Simulation summary

L12 ScAl3 (Pm-3m) by DFT-r2SCAN => magnetic moment 0.00 μB per formula unit
YFe8Al4 (I4/mmm) by DFT-PBE => net magnetic moment 15.39 μB per formula unit
tetragonal Cu1 Ni2 (I4/mmm, No. 139) by r2SCAN+rVV10 (remark: other calculations of this phase find no net moment) => total spin moment 1.31 μB/formula unit
cubic Ca1 P3 Th3 (Pm$\bar{3}$m, No. 221) by DFT-r2SCAN => total spin moment per formula unit 0.00 μB
orthorhombic Co5 Ir1 Mo2 (Amm2, No. 38) by DFT-PBEsol (remark: other calculations of this phase find no net moment) => total spin moment per formula unit 1.50 μB
PbGeTe2 (R3m) by DFT-r2SCAN => magnetic moment per formula unit 0.00 μB
orthorhombic Ge1 I3 Rb1 (Pna2$_{1}$, No. 33) by r2SCAN+rVV10 => total spin moment per formula unit 0.00 μB
tetragonal Al4 Fe3 Pt1 (P4/mmm, No. 123) by BEEF-vdW => net moment 0.96 μB/formula unit
TiHf2NbO8 (Cmmm) by DFT-PBEsol (remark: another spin order may be lower) => magnetic moment 0.87 μB/formula unit
orthorhombic Br5 Cu2 In6 O5 (Pmmn, No. 59) by DFT-r2SCAN => magnetic moment per formula unit 0.00 μB
tetragonal B1 C1 Ce1 Ni1 (P4/nmm, No. 129) by DFT-r2SCAN (remark: the magnetic order is undecided) => net magnetic moment 0.35 μB per formula unit
rhombohedral Cu3 K2 P2 (R$\bar{3}$m, No. 166) by DFT-r2SCAN => magnetic moment 0.00 μB/formula unit
tetragonal FeTe (P4/nmm, No. 129) by rVV10 (remark: in its own antiferromagnetic order) => magnetic moment per formula unit 0.00 μB
hexagonal Al1 C2 Ti3 (P6$_{3}$/mmc, No. 194) by r2SCAN+rVV10 => total magnetic moment 0.00 μB/formula unit
MnFe2Pt (P-6m2) by WC (remark: doubtful; another spin order may be lower) => magnetic moment 2.12 μB/formula unit
trigonal Bi2 Sb1 Se3 (P$\bar{3}$m1, No. 164) by DFT-r2SCAN => total magnetic moment 0.00 μB per formula unit
CaRuO3 (Cmcm) by DFT-r2SCAN => magnetic moment per formula unit 0.00 μB
CaYPd2 (P1) by DFT-r2SCAN => net moment 0.00 μB/formula unit
orthorhombic Fe1 O6 Pb2 Ta1 (Pmm2, No. 25) by DFT-HSE06 (remark: not the ground state) => net magnetic moment 5.0 μB per formula unit
triclinic Fe1 Ni2 Pd1 Pt1 (P1, No. 1) by DFT-r2SCAN (remark: another spin order may be lower) => net magnetic moment 5.4 μB/formula unit
cubic B12 Pu1 (Fm$\bar{3}$m, No. 225) by DFT-PBEsol (remark: other calculations of this phase find no net moment) => total magnetization per formula unit 4.16 μ_B
monoclinic Cu1 Gd2 Mn1 O6 (P2$_{1}$/c, No. 14) by DFT-r2SCAN => magnetic moment 0.00 μB/formula unit
NiScGa15Sn7O40 (Pm) by r2SCANh => total magnetic moment per formula unit 0.00 μB
tetragonal Cl2 F5 In2 Rb1 (I4/mmm, No. 139) by DFT-r2SCAN => magnetic moment per formula unit 0.00 μB
cubic Co7 Ni1 Si16 (Fm$\bar{3}$m, No. 225) by DFT-r2SCAN => net moment 0.00 μB/formula unit
trigonal Bi1 Cd2 Rb1 Se4 (P$\bar{3}$m1, No. 164) by DFT-r2SCAN => total magnetic moment per formula unit 0.00 μB
B2O3 (P-4) by r2SCANh => magnetic moment 0.00 μB/formula unit
tetragonal In3 Mg6 Pd1 (P4/mmm, No. 123) by DFT-r2SCAN => net moment 0.00 μB/formula unit
trigonal Ag6 Mn2 Na8 O9 (P$\bar{3}$, No. 147) by PBE+U => total spin moment 0.00 μB per formula unit
orthorhombic Ir2 Os1 (Cmcm, No. 63) by DFT-r2SCAN => net magnetic moment 0.00 μB per formula unit
δ-TiN by BEEF-vdW => magnetic moment 0.00 μB/formula unit
tetragonal Cu1 In1 Mg2 Te4 (I$\bar{4}$2m, No. 121) by r2SCAN+rVV10 => total magnetic moment per formula unit 0.00 μB